At the DFT-r2SCAN level, rhombohedral RbCd2BO3Br2 (R32) (in the unit cell of RbZn2BO3Br2) shows a wavenumber of the lowest-lying optical phonon at the Brillouin zone centre (negative if imaginary) of -73.49 cm-1, a mean high-frequency relative permittivity of 2.716, an orientationally averaged refractive index in the long-wavelength limit of 1.648 and a birefringence Δn (n_e − n_o) of 0.064.
According to DFT-r2SCAN, the (110) tetragonal Y2Zr3Si4 surface (P4_12_12) has a workfunction of 3.84 eV.
According to DFT-r2SCAN, cubic Ba2AlRuO6 (Fm-3m) (T/K = 300) has an ω at 50% κ_ph accumulation of 62 cm-1 and an ω at 90% κ_ph accumulation of 261 cm-1.
At the r2SCAN+rVV10 level, P213 CoSi(110) on Pm-3m FeNi3(110) shows an ideal work of separation of 4.45 J/m^2, a minimum interfacial distance of 2.21 Å and a work function of CoSi minus that of FeNi3 of 0.90 eV.
At the DFT-r2SCAN level, tetragonal MgPt4Zn2Ge (P4/mmm) shows a number of electrons in occupied 5d states per Pt atom of 9.2, a platinum 5d band centre (filled states only, Fermi level at zero) of -3.93 eV, a number of electrons in occupied 3d states per Zn atom of 10, a zinc 3d band centre (filled states only, Fermi level at zero) of -7.86 eV, a number of electrons in occupied 4s states per Ge atom of 1.5 and a germanium 4s band centre (filled states only, Fermi level at zero) of -9.90 eV.
At the DFT-r2SCAN level, a neutral Al-on-In antisite in Li2InAlSe4 (I-42m) (40-atom cell, from the pure elements) shows a defect formation enthalpy ΔH_f of -0.71 eV.
At the DFT-r2SCAN level, hexagonal magnesium boron nitride shows an ω_LO,max of 1848 cm-1.
According to DFT-r2SCAN, orthorhombic Gd3TaO7 (Cmcm) has a number of electrons in occupied 2p states per O atom of 4.9 and a centroid of the occupied O 2p PDOS (E_VBM = 0) of -2.27 eV.
At the DFT-r2SCAN level, Rb2KPbF8 (P2/m) shows a valence-band hole effective mass at an angle of 21° to a of 19 mₑ and a hole effective mass along the b axis of 43 mₑ.
According to r2SCAN+D3(BJ), rhombohedral Cu2SiCl6 (R3) has a wavenumber of the lowest-lying optical phonon at the Brillouin zone centre (negative if imaginary) of 66.83 cm-1.
At the DFT-HSE06 level, Sc_{Hf}-Al_{Hf} in ferroelectric orthorhombic hafnium oxide shows a magnetic moment (q = -2) of 0 μB.
According to DFT-r2SCAN, CrB-type YCo (Cmcm) has a density of states at the Fermi level of 0.26 per eV per atom.
According to r2SCAN+U, monoclinic CuNi2(PO4)2 (P2_1/c) has a number of electrons in occupied 2p states per O atom of 5.1 and a centroid of the occupied O 2p PDOS (E_VBM = 0) of -3.61 eV.
According to DFT-r2SCAN, orthorhombic Ta2W3C2N3 (Amm2) has a distance from nitrogen to the furthest atom in its first coordination sphere of 2.243 Å.
According to r2SCAN+U+rVV10, trigonal ordered MnI0.5Br1.5 (P-3m1) has an electron DOS effective mass of 2.4 mₑ, a N_C (300 K) of 9.5e+19 cm⁻³, a CB1–CB2 separation within the CBM spin channel of 0.04 eV, a hole effective mass of 1.7 mₑ, a hole density-of-states effective mass of 3.6 mₑ and a N_V (300 K) of 1.7e+20 cm⁻³.
At the PBE0 level, Ca_{Ga}-Be_{Ga} in β-gallium oxide (remark: the host may rearrange around Be_Ga–Ca_Ga(+1)) shows a complex binding energy ((Be_{Ga}–Ca_{Ga})^{+} formed from Be_{Ga}^{+} + Ca_{Ga}^{0}, positive = bound) of 1.20 eV.